DFT results

NiPdCu4Si2 [Cmmm]
functional: r²SCAN
unit cell volume (Z = 2): 190.1 Å³

Ta3RuN4 [P-3m1]
functional: LDA
unit cell volume: 81.59 Å³
number of atoms in the cell: 8
volume per atom: 10.20 Å³

Ti2Si3C5 [R3m]
functional: PET-OMAD-S (machine-learned potential)
unit cell volume (hexagonal axes, 30 atoms): 340.6 Å³
volume per atom: 11.35 Å³

Ta3WAs4 [C2]
functional: PET-OMAD-S (machine-learned potential)
unit cell volume (16 atoms): 267.8 Å³
volume per atom: 16.74 Å³

Nb6VIn [Pm-3]
functional: r²SCAN
unit cell volume: 143.8 Å³
number of atoms in the cell: 8

cubic Laves phase HfV2
functional: r²SCAN
unit cell volume (Z = 8): 387.5 Å³

Mn3Pd4Al [I4/mmm]
functional: r²SCAN
unit cell volume: 234.9 Å³
number of atoms in the cell: 16
volume per atom: 14.68 Å³

Cs2CdSn3Se8 [P212121]
functional: PBE
unit cell volume: 2121 Å³
number of atoms in the cell: 56

AgNi2In [F-43m]
functional: PBEsol
unit cell volume (16 atoms): 228.2 Å³

LaRh2GeP [I4mm]
functional: optB88-vdW
unit cell volume (Z = 2): 178.9 Å³
volume per atom: 17.89 Å³

Ba2Hf3O8 [C2/m]
functional: PBE0
unit cell volume: 426.4 Å³
number of atoms in the cell: 26

cinnabar mercury telluride
functional: LAK
unit cell volume (Z = 3): 230.9 Å³

EuPdP [P63/mmc]
functional: MACE-MPA-0 (machine-learned potential)
unit cell volume: 125.1 Å³
number of formula units Z: 2
volume per atom: 20.84 Å³

B5P2As2Sb [Imm2]
functional: SevenNet-l3i5+D3(BJ) (machine-learned potential)
unit cell volume: 267.9 Å³
number of formula units Z: 2

Zn2GeO4 [I-42m]
functional: MACE-MPA-0 (machine-learned potential)
unit cell volume (14 atoms): 192.1 Å³

Sc2InS [P63/mmc]
functional: PBEsol
unit cell volume: 162.4 Å³
number of formula units Z: 2

La8AgAuAl2 [I4/mmm]
functional: PET-OMat-S (machine-learned potential)
unit cell volume: 735.4 Å³
number of atoms in the cell: 24

Al5P3Se3 [Cm]
functional: HSE06
unit cell volume (Z = 2): 492.8 Å³
volume per atom: 22.40 Å³

U2PdC2 [I4/mmm]
functional: LDA
unit cell volume (10 atoms): 146.5 Å³
volume per atom: 14.65 Å³

NaV2F6 [P42/mnm]
functional: r²SCAN+U
unit cell volume (18 atoms): 222.3 Å³
volume per atom: 12.35 Å³

PmMg2 [Fd-3m]
functional: r²SCAN
unit cell volume (Z = 8): 642.5 Å³

RuCo4Ni2 [I4mm]
functional: PET-OMat-S (machine-learned potential)
unit cell volume (14 atoms): 157.8 Å³

GaSnSbSe5 [P21/m]
functional: r²SCAN+rVV10
unit cell volume: 455.2 Å³
number of formula units Z: 2
volume per atom: 28.45 Å³

HgGa4P4S [R3m]
functional: PET-OMAD-S (machine-learned potential)
unit cell volume (hexagonal axes, 30 atoms): 627.8 Å³